Simulation summary

r²SCAN run on Zr3Co2In2 (Cmmm) finished: theoretical VBM–CBM gap = 0.0 eV
r2SCAN+rVV10 with HSE06 band edges run on Se3TeZn4 (P-43m), substitutional lithium impurity at the zinc site (remark: further charges may be stable) finished: (0/-) thermodynamic transition level above the valence band edge = 0.22 eV, (0/-) thermodynamic transition level below the conduction band edge = 1.91 eV
r²SCAN run on Mg8NiSn2 (Immm) finished: elastic tensor component C11 = 93.7 GPa, elastic tensor component C12 = 36.9 GPa, elastic tensor component C13 = 29.5 GPa, elastic tensor component C22 = 64.6 GPa, elastic tensor component C23 = 37.5 GPa, elastic tensor component C33 = 76.2 GPa
r2SCAN+U run on Ba3Cr2O6 (R-3c) finished: atomic volume = 15 Å3/atom
GGA-PBEsol run on Br5CrLi2 (Cm) finished: calculated density = 3.725 g/cm^3, average distance from each atom to its closest neighbor = 2.504 Å, unit-cell parameter a = 10.27 Å, lattice constant b = 8.993 Å, c = 10.29 Å, β (conventional cell) = 119.1 °
r2SCAN+U run on CoO3Sn (R-3) finished: bulk/shear modulus ratio = 2.65, longitudinal sound velocity = 6.32 km s⁻¹, v_t = 3.17 km s⁻¹, Debye sound velocity v_D = 3.55 km s⁻¹, Θ_D = 469 K, minimum lattice thermal conductivity κ_min = 1.4 W/mK
MACE-MPA-0 (machine-learned potential) run on AlFe4GaSn2 (Pmmm) (remark: doubtful: it relaxed to a cell whose proportions differ from the given one's by over 8%) finished: bulk modulus B_0 = 114 GPa
r²SCAN run on geikielite (MgO3Ti) finished: most intense Raman peak = 717 cm⁻¹, area % of the strongest Raman peak = 38, Raman efficiency of the strongest peak = 370 ×10⁻⁹ per cm per sr, differential Raman cross section per unit volume summed over all lines = 980 ×10⁻⁹ per cm per sr, average ion-clamped dielectric constant = 4.38
r²SCAN run on Dy3Ga2Ni6 (Im-3m) finished: highest lattice vibrational frequency = 268 cm⁻¹, phonon band centre = 150 cm⁻¹, T_D derived from the average phonon frequency = 287 K, maximum phonon gap width Δω_max = 0 cm⁻¹, zero-point vibrational energy (ZPVE) = 27.8 meV per atom, specific isochoric heat capacity c_v at T = 298 K = 0.267 kJ/(kg K)
HSE run on Ge2O6Pb (P-31m), temperature: 300 finished: c-axis κ_l at T = 300 K obtained by solving the BTE at the HSE06 level = 18.71 W/mK
r2SCAN+rVV10 with HSE06 band edges run on R-3c Al2O3(0001) on R-3m Ba3As2O8(0001) finished: E_v(film) - E_v(substrate) = 0.131 eV, E_c(film) - E_c(substrate) = 2.06 eV
r2SCAN+rVV10 run on Ta2Si (101) on a PdP2O6 (210) substrate (remark: this method failed a lab check: work of separation) finished: work of separation = 2.58 J/m2